formula & symmetry & theory & remark & result \\
\hline
LaPtSi & I4$_1$md & r²SCAN & - & cell volume (12 atoms) 266.8 Å³ \\
Co2WGe2 & Fmmm & WC & - & cell volume (20 atoms) 268.7 Å³ \\
In2GaSe4 & I-42m & r2SCAN+rVV10 & - & cell volume (14 atoms) 399.0 Å³; volume per atom 28.50 Å³ \\
ordered Ba$_{0.5}$Sr$_{0.5}$S$_{0.5}$Te$_{0.5}$ & R3m & DFT-LDA & - & cell volume (hexagonal axes, 12 atoms) 394.9 Å³; volume per atom 32.91 Å³ \\
ordered Hg$_{0.25}$Zn$_{0.75}$Te & P3m1 & PET-MAD-S 1.6 (machine-learned potential) & - & cell volume 241.5 Å³; number of atoms in the cell 8; volume per atom 30.18 Å³ \\
ordered Zr$_{0.5}$Ti$_{0.5}$PtCuIn & P$\bar{4}$m2 & GGA-PBEsol & - & cell volume (8 atoms) 129.9 Å³; volume per atom 16.24 Å³ \\
YZnGa & Imm2 & PET-MAD-S 1.6 (machine-learned potential) & doubtful & cell volume (Z = 4) 242.9 Å³ \\
Cr1 O6 Te1 & P4/mbm, No. 127 & PET-OMat-S (machine-learned potential) & - & cell volume 209.9 Å³; number of formula units Z 2 \\
ordered Na$_{0.25}$Li$_{0.75}$H & Pm$\bar{3}$m & GGA-PBEsol & - & cell volume (8 atoms) 77.12 Å³ \\
Sc$_5$Pb$_3$ & P6$_3$/mcm & r²SCAN & - & cell volume (16 atoms) 388.2 Å³ \\
MoSi$_2$C$_3$ & I$\bar{4}$m2 & GGA-PBEsol & - & cell volume 134.2 Å³; number of atoms in the cell 12; volume per atom 11.18 Å³ \\
HgBe4STe4 & R3m & HSE & - & cell volume (hexagonal axes, 30 atoms) 688.0 Å³; volume per atom 22.93 Å³ \\
Ca$_2$Rh$_2$As & Fdd2 & r2SCAN+rVV10 & - & cell volume (Z = 8) 818.0 Å³; volume per atom 20.45 Å³ \\
BaHf$_6$Ta$_2$Sb$_4$S$_{24}$ & P$\bar{3}$1m & r²SCAN & - & cell volume 1080 Å³; number of atoms in the cell 37; volume per atom 29.19 Å³ \\
ZnAg$_7$ & Pmm2 & MACE-MPA-0 (machine-learned potential) & - & cell volume (Z = 1) 141.2 Å³; volume per atom 17.64 Å³ \\
K$_4$PdPtS$_4$ & Cm & PET-OMat-S (machine-learned potential) & - & cell volume (20 atoms) 512.5 Å³ \\